Simulation summary

cesium silver antimony chloride double perovskite (space group Fm3̄m, #225) | r2SCAN+rVV10, averaged at 300 K | average hole effective mass 0.42 m₀
vanadium manganese boride VMn₂B₄ (space group Immm, #71) | r2SCAN meta-GGA | absorption cross section per unit volume of a small sphere in water from 400 to 700 nm 14 μm²/μm³ | absorption cross section per unit volume of a small sphere in water from 700 to 1350 nm 4.6 μm²/μm³
NiPo (space group P63/mmc) | r2SCAN meta-GGA | phonon energy at which the cumulative resistivity at 77 K reaches 50% of its total 11 meV
GaAs (111)B covered by hexagonal MoS₂ (0001), lattice match 2 | r2SCAN+rVV10 | work of separation 0.389 J/m² | minimum interfacial distance 2.45 Å | dipole-induced potential shift at the interface -0.254 eV
RbOH·H₂O (space group Cmc2₁, #36), rubidium-site calcium, growth conditions most conducive to defect formation | r2SCAN with HSE06 band edges | ΔHf (EF = E_VBM + Eg/2) 0.88 eV
calcium lead hafnium oxide CaPbHf₂O₆ (space group Imm2, #44) | PET-OMAD-S (machine-learned potential) | lowest zone-centre optic mode frequency (negative when imaginary) -51.58 1/cm
CaSc₄Pt₅ intermetallic (space group P4/mmm, #123) | r2SCAN meta-GGA | formation energy from the elements -1.26 eV/atom
manganese cobalt indium carbide MnCo₂InC (space group P4/mmm, #123) | r2SCAN + spin-orbit coupling | Co orbital magnetic moment (spin quantization axis along [1 1̄ 0]) 0.066 Bohr magnetons
B19 TiAu (space group Pmma, #51), (001) biaxial strain, ε∥ = +1.5%, ε⊥ = 0 | DFT (PBEsol) (remark: without LO-TO splitting) | highest Γ-point phonon frequency 215 1/cm
TbAuSn intermetallic (space group P6₃mc, #186), conduction-band electrons | HSE06 hybrid DFT | peak τ-scaled power factor σS²/τ at 300 K 4.3 ×10¹⁰ W/(m K² s) | peak τ-scaled power factor σS²/τ at 600 K 13 ×10¹⁰ W/(m K² s) | peak τ-scaled power factor σS²/τ at 900 K 21 ×10¹⁰ W/(m K² s)
strontium lanthanum tantalum oxide Sr₂LaTaO₆ (space group R3̄, #148), fixed Ca₂LaTaO₆ cell | HSE06 hybrid DFT (remark: without LO-TO splitting) | highest Γ-point phonon frequency 835 1/cm
Cu₁₄AgGa intermetallic (space group Amm2, #38) | r2SCAN meta-GGA | calculated band-gap energy 0.00 eV
beryllium zinc sulfide BeZnS₂ (space group Cm, #8), (010) surface, thickness t = 5.4 Å | r2SCAN+D4 | surface IP 6.52 eV
interface between CuAu (101) and Ta₂O₅ (111) (B-type pentoxide structure) | r2SCAN+rVV10 with HSE06 band edges | φBn 1.33 eV
La₃NbO₄S₃ (space group Pna2₁, #33) | r2SCAN + spin-orbit coupling | SOC-induced valence-band spin splitting 0.00 meV | α (VB spin splitting) 0.08 eV Å | spin splitting of the conduction band 0.00 meV
WMo₂Cr intermetallic (space group P4/mmm, #123) | r2SCAN meta-GGA | worst-axis ρ0λ 10.8 ×10⁻¹⁶ Ω m² | spin polarization of the current -26 %
titanium technetium silicide TiTc₂Si₆ (space group Fmmm, #69) | r2SCAN meta-GGA | bulk modulus 200 GPa
barium zinc niobium oxide Ba₂ZnNbO₆ (space group Fm3̄m, #225) | r2SCAN meta-GGA | modulus of elasticity in shear 56.0 GPa | Young's modulus (Y) 146 GPa | Poisson's ratio ν 0.31 | density 6.47 g/cm^3 | modulus of hydrostatic compression 126 GPa | universal anisotropy index A^U 0.95
magnesium gold indium sulfide MgAuInS₂ (space group P4mm, #99) | r2SCAN+rVV10 | volume per atom 22.2 Å³/atom
potassium silver manganese chloride K₃AgMnCl₆ (space group R3̄c, #167) | r2SCAN+U+rVV10 | TCW -2.3 K
SrCu₂Zn₉ intermetallic (space group I4₁/amd, #141) | r2SCAN meta-GGA | nearest-neighbour bond length d(Cu–Zn) 2.50 Å | nearest-neighbour bond length d(Sr–Zn) 3.29 Å
PdIn₆Bi₂ intermetallic (space group P6̄2m, #189) | r2SCAN+rVV10 | Fermi-level DOS including spin-orbit effects 0.37 per eV per atom
Ag₃ClF₅ (space group C2/m, #12) | r2SCAN meta-GGA | magnetic moment at the Cl site -0.09 Bohr magnetons
hafnium zirconium nitride HfZr₃N (space group Cm, #8) | r2SCAN meta-GGA | mean Bader basin volume V_Bader of Hf 27.1 Å3 | mean Bader basin volume V_Bader of Zr 19.3 Å3 | mean Bader basin volume V_Bader of N 11.7 Å3
thorium nitride fluoride (space group R3̄m, #166), nitrogen-site carbon | r2SCAN with HSE06 band edges | trap level Et − Ev (0/-1) 0.87 eV | trap depth Ec − Et (0/-1) 2.42 eV
MgSn3O4 (space group Pmm2) | DFT-LDA (remark: doubtful: the gap is so narrow that the bands may be inverted) | hole eff. mass (directional harmonic avg.) 0.559 m₀
LaMgPt₂Ga₂ intermetallic (space group P3̄m1, #164) | r2SCAN meta-GGA | wavelength at the reflectance minimum 460 nm | reflectivity at the bottom of the spectral dip 38 %
cobalt zinc boride Co₂Zn₂B (space group P4/mbm, #127) | r2SCAN meta-GGA | mean Bader basin volume V_Bader of Co 11.2 Å3 | mean Bader basin volume V_Bader of Zn 11.8 Å3 | mean Bader basin volume V_Bader of B 9.2 Å3
NbAsPCl₁₃ (space group Cmc2₁, #36) | r2SCAN+rVV10 | electron effective mass along [001] 25 m₀
rubidium lithium uranium bromide RbLiUBr₆ (space group P3̄1c, #163) | r2SCAN+U | energy above the convex hull 16 meV/atom | density 3.95 g/cm^3
zirconium germanate (space group I4₁/amd, #141) | LAK (remark: doubtful: it includes the strain energy of another functional's geometry) | formation energy from the elements -2.84 eV/atom
Cu₁₀ZnAl₆ intermetallic (space group P3̄1m, #162) | r2SCAN meta-GGA | DOS(EF) 0.19 per eV per atom